DFT results

We ran r²SCAN on Ca₂Pd₄Ge₃Si in P4̄m2, #115 and found that its energy above hull is 46 meV/atom, its cohesive energy is 4.39 eV/atom, its states at Fermi level is 0.44 per eV per atom, its unenhanced Sommerfeld coefficient is 10.3 mJ/(mol K²) and its density is 6.78 g/cm³.
When MgNbN₂ in I4₁/amd, #141 is calculated with r²SCAN, the energy above hull is 63 meV/atom, the cohesive energy is 5.68 eV/atom, the states at Fermi level is 0.22 per eV per atom, the unenhanced Sommerfeld coefficient is 2.08 mJ/(mol K²) and the density is 5.89 g/cm³.